1. Ba<sub>2</sub>SiSe<sub>4</sub> (#11), Se vacancy, Wyckoff position 4f (0.01, 0.51, 0.28): r2SCAN+rVV10 with HSE06 band edges (remark: further charges may be stable) zero phonon line (electron capture at charge +1) 2.21 eV, relaxation energy (electron capture at charge +1) 0.95 eV, mean phonon energy (electron capture at charge +1) 29 meV, lower bound on the Huang Rhys factor (electron capture at charge +1) 32.4, classical barrier to nonradiative capture (electron capture at charge +1) 0.42 eV, emission peak if radiative (electron capture at charge +1) 1.27 eV
2. ordered Hg<sub>0.2</sub>Zn<sub>0.8</sub>Te (#160), -1.5% strain applied along the [1-100] axis: MACE-MPA-0 (machine-learned potential) lowest optical phonon at the zone centre (negative if imaginary) 22.19 cm⁻¹
3. CeSe4Br6 (P-1, no. 2): r2SCAN+rVV10 electron density of states mass 10 m_e, effective density of conduction states at 300 K 8.4e+20 per cm³, distance to the next conduction band 0.00 eV, hole mass 2.4 m_e, hole density of states mass 5.1 m_e, effective density of valence states at 300 K 2.9e+20 per cm³
4. KTiCl<sub>3</sub> (#1): r2SCAN+U+rVV10 electron density of states mass 14 m_e, effective density of conduction states at 300 K 1.3e+21 per cm³, distance to the next conduction band of its spin 0.00 eV, hole mass 19 m_e, hole density of states mass 8.2 m_e, effective density of valence states at 300 K 5.9e+20 per cm³
5. Mg<sub>3</sub>Au<sub>4</sub>In (#123): r2SCAN absorption of a small sphere in water (400 to 700 nm) 7.9 μm²/μm³, absorption of a small sphere in water (700 to 1350 nm) 2.2 μm²/μm³
6. Na<sub>2</sub>CaCl<sub>4</sub> (#12): PBEsol energy of formation -2.09 eV per atom
7. DyPS4 (I41/acd, no. 142), H_i center: r2SCAN with HSE06 band edges zero phonon line (hole capture at charge -1) 1.94 eV, relaxation energy (hole capture at charge -1) 1.16 eV, emission peak if radiative (hole capture at charge -1) 0.78 eV, emission width at 300 K (hole capture at charge -1) 0.61 eV
8. CuAu-I-type MnPd, neutral Pd vacancy, Pd-rich regime: r2SCAN unrelaxed formation energy 2.38 eV, change of net moment 0.0 μB